Computed values

monoclinic ScAlO3 (P2_1/m, No. 11) | r2SCAN | ΔE_hull 31 meV per atom | cohesive energy 6.78 eV per atom | calculated density 3.36 g/cm³; vs experiment: ScAlO3 (perovskite, Pnma): density = 4.28 g/cm³
K2PtBr6 (C2/m) | r2SCAN+rVV10 | ΔE_hull 0.0 meV per atom | cohesive energy 3.02 eV per atom | calculated density 4.69 g/cm³ | formation energy with SOC -1.144 eV per atom; vs experiment: K2PtBr6 (Fm-3m): density = 4.54 g/cm³, formation enthalpy = -1040 kJ/mol (single crystal, 298 K)
Ag2PdF6 (P42/mnm) | r2SCAN | ΔE_hull 0.0 meV per atom | cohesive energy 3.11 eV per atom | calculated density 5.37 g/cm³
orthorhombic TmCuS2 (Pnma, No. 62) | r2SCAN (remark: 4f levels left out) | ΔE_hull 0.0 meV per atom | calculated density 6.17 g/cm³
monoclinic C4H14Ga2N2Se5 (C2/c, No. 15) | r2SCAN+rVV10 | ΔE_hull 8 meV per atom | cohesive energy 3.77 eV per atom | calculated density 2.97 g/cm³
rhombohedral Rb3CeSm3Se8 (R-3m, No. 166) | r2SCAN+rVV10 (remark: 4f levels left out) | ΔE_hull 29 meV per atom | calculated density 4.93 g/cm³
tetragonal Zr3Pd4Bi4 (I-42m, No. 121) | r2SCAN | ΔE_hull 0.0 meV per atom | cohesive energy 4.47 eV per atom | calculated density 9.54 g/cm³ | formation energy with SOC -0.555 eV per atom
monoclinic Cd2ZnCl6 (C2/c, No. 15) | r2SCAN+rVV10 | ΔE_hull 60 meV per atom | cohesive energy 2.72 eV per atom | calculated density 3.72 g/cm³